Simulation summary

[r²SCAN] monoclinic Cs2LaNp3O12 [C2/m], 237Np Mössbauer resonance: mean IS (vs. NpAl2) = -68 mm/s
[r2SCAN+rVV10 with HSE06 band edges] cubic CdSe(100) on a chalcopyrite CuAlTe2(001) substrate, coincidence cell 2 (remark: not checked against measurements): valence band offset (CdSe relative to CuAlTe2) = -1.01 eV, conduction band offset (CdSe relative to CuAlTe2) = -1.73 eV
[r²SCAN] tetragonal Cu4TiS4 [I-42m] (remark: signs depend on the cell's orientation): ionic contribution to the electro-optic coefficient r41 = 0.55 pm/V, ionic contribution to the electro-optic coefficient r63 = 0.52 pm/V
[r2SCAN+rVV10 with HSE06 band edges] indium phosphide, palladium at an interstitial site, under the most favorable growth conditions for the defect (remark: further charges may be stable): defect formation energy at the valence band maximum (q = +3) = 2.25 eV, defect formation energy at the valence band maximum (q = +2) = 1.78 eV, defect formation energy at the valence band maximum (q = +1) = 1.35 eV, defect formation energy at the valence band maximum (q = 0) = 1.63 eV
[GGA-PBEsol] tetragonal PdPt5Cu2 [I4/mmm] (remark: without LO-TO splitting): highest optical phonon frequency at Γ = 243 cm⁻¹
[r2SCAN+DMFT at 600 K with a fixed double counting] hexagonal Ni3Pt [P6_3/mmc], double counting: fixed, bands: r2scan, kelvin: 600: proportion of states on the magnetic ions at the poorer edge of the DMFT band gap, defined as 0 if the gap is absent or set by a broad band = 0.00 %
[r²SCAN] tetragonal KLiSe [P4/nmm]: average atomic basin volume of potassium from Bader analysis = 22.6 Å3, average atomic basin volume of lithium from Bader analysis = 3.8 Å3, average atomic basin volume of selenium from Bader analysis = 46.7 Å3
[HSE] monoclinic FrFe2Cl6 [C2]: largest magnitude of the magnetisation integrated over one Fe-centred atomic sphere = 3.91 Bohr magnetons, largest magnitude of the magnetisation integrated over one Cl-centred atomic sphere = 0.17 Bohr magnetons